First-principles data

* tetragonal Ca2Cu4SnSb3 [No. 115]: r2SCAN meta-GGA resistivity times mean free path along worst axis 73.5 ×10⁻¹⁶ Ω m²
* Sc3NiPd2 [P4/mmm]: r2SCAN meta-GGA resistivity times mean free path along worst axis 8.82 ×10⁻¹⁶ Ω m²